BaI<sub>2</sub> (space group P4<sub>2</sub>/mnm, #136) / r2SCAN / hole self-trapping energy 0.73 eV / depth of the self-trapped hole's level 2.28 eV